| formula | space group | method | conventional cell volume [Å³] | number of formula units Z |
|---|---|---|---|---|
| C6N12O16 | P21/c | HSE06+D3 | 817.2 | 2 |